First-principles data

r2SCAN+rVV10 with HSE06 band edges predicts that orthorhombic BaTiO3 (100) covered by PbS (100) has a ΔEv (PbS relative to BaTiO3) of 2.81 eV. HSE06 predicts that PtBaTeO6 (P312) has a computed energy band gap of 3.91 eV. r2SCAN+D3(BJ) gives V2CAs2 (R-3m) (-1.5% (0001) biaxial strain) an out-of-plane strain ε⊥ for the (0001) orientation of 1.018 %. r2SCAN predicts that Rb3Ag2F9 (P-3m1) has a crystal binding energy relative to isolated atoms of 3.17 eV per atom and a ρ of 4.44 g/cm^3.